Calculated properties

At the PBEsol level, BaCa3ZnAg (Imm2) shows a conventional cell volume of 758.6 Å³ and a number of formula units Z of 4.
At the r²SCAN+rVV10 level, Al2CdSiAs4 (I-42m, #121) shows a conventional cell volume (16 atoms) of 369.6 Å³ and a volume per atom of 23.10 Å³.